{"compound": "CuPt-ordered AsIn2Sb", "method": "CHGNet 0.3.0 (machine-learned potential)", "unit cell volume (hexagonal axes) [Å³]": 392.4, "number of formula units Z": 3}
{"compound": "NiAgPd2In2", "space_group": "P3m1", "method": "GGA-PBEsol", "unit cell volume [Å³]": 95.33, "number of atoms in the cell": 6, "volume per atom [Å³]": 15.89}
{"compound": "BaFeO6Sb", "space_group": "P312", "method": "SevenNet-0 (machine-learned potential)", "unit cell volume (Z = 1) [Å³]": 140.3}
{"compound": "HfRb3Sc3Se8", "space_group": "R-3m", "method": "r²SCAN+rVV10", "unit cell volume (hexagonal axes, 45 atoms) [Å³]": 1275, "volume per atom [Å³]": 28.34}
{"compound": "Cd2Hg2Se3Te", "space_group": "Pm", "method": "Stillinger-Weber (force field)", "unit cell volume [Å³]": 234.9, "number of formula units Z": 1, "volume per atom [Å³]": 29.36}
{"compound": "Cu5Ga6MnO13", "space_group": "P-6m2", "method": "r²SCAN+U", "unit cell volume [Å³]": 274.5, "number of atoms in the cell": 25, "volume per atom [Å³]": 10.98}
{"compound": "Co3CuNi", "space_group": "Cm", "method": "r²SCAN+rVV10", "unit cell volume [Å³]": 107.5, "number of atoms in the cell": 10}
{"compound": "GeSi14Sn", "space_group": "P-42m", "method": "PET-OMat-S (machine-learned potential)", "unit cell volume [Å³]": 342.2, "number of atoms in the cell": 16, "volume per atom [Å³]": 21.39}
{"compound": "As4CdGa2Si", "space_group": "I-42m", "method": "HSE", "unit cell volume [Å³]": 375.1, "number of formula units Z": 2}
{"compound": "bct tin", "space_group": "I4/mmm", "method": "GGA-PBEsol", "unit cell volume (2 atoms) [Å³]": 52.87}
{"compound": "Ti2V2Cu", "space_group": "Fmmm", "method": "HSE", "unit cell volume (Z = 4) [Å³]": 287.5}
{"compound": "CaCdGa3", "space_group": "I-4m2", "method": "MS2", "unit cell volume (10 atoms) [Å³]": 206.9}
{"compound": "L12 AlFe3", "space_group": "Pm-3m", "method": "EAM (force field)", "unit cell volume (Z = 1) [Å³]": 53.44}
{"compound": "Fe2Sn3", "space_group": "P-4c2", "method": "r²SCAN", "unit cell volume (20 atoms) [Å³]": 380.6}
{"compound": "L12 Rh3Zr", "method": "rev-vdW-DF2", "unit cell volume (4 atoms) [Å³]": 60.84}
{"compound": "AlAg", "space_group": "Pmmn", "method": "BEEF-vdW", "unit cell volume [Å³]": 68.59, "number of atoms in the cell": 4}